Calculated properties

Cd2SiGeP3As [P1] was studied in DFT-HSE06, where its bulk modulus equals 75 GPa.
In2Al2NSb3 [P-4m2] was studied in DFT-HSE06, where its bulk modulus equals 63 GPa.
Within DFT-r2SCAN, MnCu5 [C2/m] is found to have a bulk modulus of 145 GPa.
Within r²SCAN+rVV10, Rh4Si3As [Pm] is found to have a bulk modulus of 205 GPa.
Nb3Zr2W3 [Immm] (on the lattice of Nb3V2W3) was studied in DFT-r2SCAN, where its bulk modulus equals 274 GPa.
Eu3Ga2P4 [C2/c] was studied in DFT-r2SCAN, where its bulk modulus equals 57 GPa.
β-Ga2O3 [C2/m] was studied in RPBE, where its bulk modulus equals 145 GPa. In experiments on it, the bulk modulus is 202 GPa (β).
Within r²SCAN+U, Ca2FeRhO6 [P-1] is found to have a bulk modulus of 172 GPa.
BaCdPt [P4/nmm] was studied in DFT-PBEsol, where its bulk modulus equals 50 GPa.
MoRu3 [Pmm2] was studied in DFT-r2SCAN, where its bulk modulus equals 318 GPa.
Fe3Rh4In [P4/mmm] was studied in DFT-r2SCAN, where its bulk modulus equals 199 GPa.
WCr4Ir [F-43m] was studied in DFT-r2SCAN, where its bulk modulus equals 279 GPa.
Within DFT-r2SCAN, Mn3Pd12Sb [P4/mmm] is found to have a bulk modulus of 163 GPa.
Within DFT-PBEsol, TiTa3C2N2 [R-3m] is found to have a bulk modulus of 331 GPa.
LaAuCd [P-62m] was studied in DFT-r2SCAN, where its bulk modulus equals 74 GPa.
Within DFT-r2SCAN, stannite-type Cu2HgSiTe4 is found to have a bulk modulus of 54 GPa.
Within r²SCAN+U, CaLaMnTaO6 [P21] is found to have a bulk modulus of 151 GPa.
BaCa8Mg4 [I4/mmm] was studied in DFT-r2SCAN, where its bulk modulus equals 20 GPa.
Within DFT-PBEsol, CaYAgSSe2 [Cmcm] is found to have a bulk modulus of 58 GPa.
IrAuZn2 [P4/mmm] was studied in DFT-r2SCAN, where its bulk modulus equals 187 GPa.
Within PET-OMAD-S (machine-learned potential), AuSnSb [P-43m] is found to have a bulk modulus of 80 GPa.
Y4Ni3Pt [Pmm2] was studied in DFT-r2SCAN, where its bulk modulus equals 85 GPa.
NiTeO4 [P21/c] was studied in r²SCAN+U, where its bulk modulus equals 164 GPa.
La2Cu5Ge3 [P4mm] was studied in DFT-r2SCAN, where its bulk modulus equals 101 GPa.